Computed values

Within r2SCAN+rVV10, Ba2SnTe2S2 (P21/m) is found to have an E_above_hull of 0.0 meV per atom, a cohesive energy (E_coh) of 4.26 eV per atom, a volumetric mass density of 5.09 g/cm3 and a ΔEf with SOC of -1.530 eV per atom.
Within SCAN+rVV10, BaPtH2 (R-3m) is found to have a V/N of 18.5 A^3/atom.